Simulation summary

Within r²SCAN, PrMo6S8 (R-3) is found to have a mean atomic volume of 18.7 Å³/atom.

Within r²SCAN, tetragonal MnNb4W3 (P4/mmm, No. 123) is found to have a N(E_F) with SOC of 0.62 per eV per atom and a cohesive energy with SOC of 6.42 eV atom⁻¹.

A neutral oxygen vacancy defect (Va(O)) in monoclinic O7P2V (P21, No. 4) (lattice site 2a (0.28 0.86 0.01), μ_O at the O-rich limit) was studied in r2SCAN+U, where its change in net magnetisation equals 2 Bohr magnetons.

Within r2SCAN+rVV10, silver indium sulfide (103) covered by silver gallium sulfide (103) is found to have an ideal work of adhesion of 1.47 J m-2, a shortest interatomic distance across the interface of 2.28 Å and an interfacial dipole of -0.38 eV.

Within r2SCAN+rVV10, orthorhombic Al4InSb5 (Imm2, No. 44) is found to have an effective mass of holes in the a direction of 0.14 m_0, an effective hole mass along the crystallographic c axis of 0.48 m_0 and a hole effective mass along [010] of 6.5 m_0.

trigonal HfK2O6Sb2 (P-3m1, No. 164) was studied in r2SCAN+rVV10 shifted to the HSE06 gap, where its optical absorption edge at 1 μm⁻¹ (direct transitions only) equals 4.58 eV, its calculated blueshift of the absorption onset from the bandgap equals 0.61 eV, its optical absorption edge at 10 μm⁻¹ (direct transitions only) equals 4.63 eV, its direct-transition absorption coefficient α(589 nm) equals 0.00 per μm and its ideal solar cell efficiency η (thickness L = 0.5 μm, direct absorption) equals 0.0 %.

triclinic CrMgO7P2 (P-1, No. 2) was studied in Slack's formula on r2SCAN+U's elastic constants, where its phonon thermal conductivity at T = 300 K (Slack model) equals 5.9 W/m·K.

Within HSE06, monoclinic HNaO is found to have a calculated band-gap energy of 4.62 eV.

Within r²SCAN, orthorhombic LuO3Sc (Pnma, No. 62) is found to have a mean atomic volume of 11.9 Å³/atom.

Within r2SCAN + SOC, triclinic Ga2O5P (P-1, No. 2) is found to have a magnitude of the valence-band spin splitting of 0.00 meV, a linear-in-k valence-band spin-splitting parameter of 0.00 eV Å, a CB spin splitting of 0.00 meV and a k-linear conduction-band spin-splitting coefficient of 0.00 eV Å.

Within r2SCAN+rVV10 with HSE06 band edges, gold(111) on top of strontium sulfide (100) (remark: this method failed a lab check: a barrier's change between two metals on one substrate) is found to have a φ_Bn of 1.39 eV and a φ_Bp of 2.02 eV.

R-3m Bi2Se3(0001) on Fm-3m MgO(100) was studied in r2SCAN+rVV10, where its ideal work of separation (W_sep) equals 0.33 J m-2, its shortest interatomic distance across the interface equals 3.19 Å and its interfacial dipole equals 0.31 eV.

tetragonal Ga4InIrY (P4/mmm, No. 123) was studied in MS2, where its density of states within about 0.2 eV of the Fermi energy equals 0.280 states/eV per atom.

tetragonal CdF6LiPd (P42nm, No. 102) was studied in r2SCAN shifted to the HSE06 gap, where its refractive index for 589 nm light polarised normal to the c axis equals 1.70 and its refractive index n in the crystallographic c direction at λ = 589 nm equals 1.72.

TaNi2Ga in contact with H-terminated diamond(111) was studied in r²SCAN, where its interfacial energy equals 0.51 J m-2.

Within r2SCAN+U + SOC, electron carriers in hexagonal Mo3O8Zn2 (P63mc, No. 186) (remark: The electrons are so heavy that they may hop rather than move in bands, which the calculation assumes) is found to have a S at carrier concentration 1e+18 cm⁻³ and T = 900 K of -851 μV/K, a S at carrier concentration 1e+19 cm⁻³ and T = 900 K of -652 μV/K, a S at carrier concentration 1e+20 cm⁻³ and T = 900 K of -454 μV/K and a S at carrier concentration 1e+21 cm⁻³ and T = 900 K of -253 μV/K.

Within r²SCAN, tetragonal Co5GaMn4 (P4/mmm, No. 123) is found to have a shortest Co–Ga distance of 2.47 Å and a shortest Mn–Co distance of 2.47 Å.

Within HSE06, orthorhombic GaGe2Ni8 (Immm, No. 71) is found to have a formation enthalpy of -0.25 eV atom⁻¹.

A cobalt interstitial (Co(i)) in monoclinic O2Zr was studied in HSE06, where its 300 K emission peak width (FWHM) for capture of a VBM hole by the +1 charge state equals 0.74 eV.

Within r²SCAN, NTi2Zn MAX phase (for T = 600 K) (remark: metallic, and in good metals electrons carry most of the heat; by r2SCAN, their part is 21 W/(m K) at 300 K; the lattice part leaves out scattering by electrons, so may be too high) is found to have a lattice thermal conductivity (κ_l) along [100] of 4.8 W/m·K, a κ_L,b of 4.8 W/m·K and a κ_lat (c axis) of 3.6 W/m·K.

Within HSE06, tetragonal Cs3Cu4Ge4Se12Tl (P4cc, No. 103) is found to have a calculated min. direct gap of 2.26 eV, a ρ of 4.59 g cm⁻³ and a formation energy ΔE_cp relative to the most competing phases of 31 meV/atom.

monoclinic Ba2BiIr3O12 (C2/m, No. 12) was studied in HSE06, where its max abs(m) in Ir atomic spheres equals 0.86 Bohr magnetons and its max abs(m) in O atomic spheres equals 0.24 Bohr magnetons.

Within r²SCAN, orthorhombic Mn3Nb4Ru (Pmmm, No. 47) is found to have an elastic shear modulus of 103 GPa, an E of 270 GPa, a Poisson's ratio σ of 0.31, a ρ of 9.05 g cm⁻³, a bulk modulus B of 237 GPa and a universal anisotropy index A^U of 0.43.

Within r²SCAN, cubic Cr3Ga (Pm-3n, No. 223) is found to have a R(450 nm) of 49 %, a R(550 nm) of 49 %, a R(633 nm) of 47 % and a R(650 nm) of 47 %.

monoclinic FLiO3S (C2/m, No. 12) was studied in r2SCAN+rVV10, where its formation enthalpy equals -1.96 eV atom⁻¹.

Within r²SCAN, monoclinic Al7Pd4Sr3 (C2/m, No. 12) (remark: metallic, and in good metals electrons carry most of the heat) is found to have a B/G of 1.58, a longitudinal sound velocity of 4.81 km s⁻¹, a shear wave velocity of 2.82 km s⁻¹, an average sound velocity of 3.12 km s⁻¹, a Debye temperature (Θ_D) of 336 K and a glass limit of κ_lat of 0.76 W/m·K.

Within HSE06, an aluminum-on-copper antisite (Al(Cu)) in monoclinic Al2Cu2SeTe3 (C2, No. 5) (remark: further charges may be stable) is found to have a (2+/0) transition level above the valence band of 1.20 eV and a (2+/0) transition level below the conduction band of 0.84 eV.

hexagonal Al6Ba2Ga3 (P-62m, No. 189) was studied in r²SCAN, where its formation enthalpy equals -0.31 eV atom⁻¹.

orthorhombic Ge2Pd3Zr (Pmc21, No. 26) was studied in r²SCAN, where its number of electrons in occupied 4d states per Zr atom equals 3.0, its centre of gravity of the occupied Zr 4d states with respect to the Fermi energy equals -2.66 eV, its number of electrons in occupied 4d states per Pd atom equals 9.2, its centre of gravity of the occupied Pd 4d states with respect to the Fermi energy equals -3.61 eV, its number of electrons in occupied 4s states per Ge atom equals 1.4 and its centre of gravity of the occupied Ge 4s states with respect to the Fermi energy equals -9.40 eV.

trigonal Nb2O9Pb3Sr (P-3m1, No. 164) was studied in SG4, where its frequency of the lowest Γ-point optical mode (negative values denote imaginary frequencies) equals -139.1 cm-1, its average high-frequency dielectric constant equals 5.440, its long-wavelength refractive index n_∞ averaged over polarisation directions equals 2.332 and its birefringence (n_e − n_o) equals -0.433.

Ca2Zn(PO4)2·2H2O (P-1) was studied in r²SCAN, where its average Ca Bader charge equals 1.66 e, its average Zn Bader charge equals 1.44 e, its average H Bader charge equals 0.65 e, its average P Bader charge equals 3.86 e and its average O Bader charge equals -1.51 e.

Within HSE06, tetragonal K3O8Ta (I-42m, No. 121) is found to have a calculated min. direct gap of 5.60 eV, a bandgap calculated with spin–orbit coupling (SOC) of 5.46 eV and a calculated minimum direct band gap with spin-orbit coupling of 5.60 eV.